Al₂KRbSn₂ [P4mm, tetragonal] by DFT-r2SCAN -> Sn 5s orbital occupancy per atom 1.4, centre of gravity of the occupied Sn 5s states with respect to the Fermi energy -6.92 eV, Sn 5p orbital occupancy per atom 3.2, centre of gravity of the occupied Sn 5p states with respect to the Fermi energy -2.15 eV
Al₃Ge₂Ni₅ [Cmcm, orthorhombic] by DFT-r2SCAN -> Ni 3d orbital occupancy per atom 8.9, centre of gravity of the occupied Ni 3d states with respect to the Fermi energy -2.37 eV, Al 3p orbital occupancy per atom 2.3, centre of gravity of the occupied Al 3p states with respect to the Fermi energy -4.31 eV, Ge 4s orbital occupancy per atom 1.4, centre of gravity of the occupied Ge 4s states with respect to the Fermi energy -9.48 eV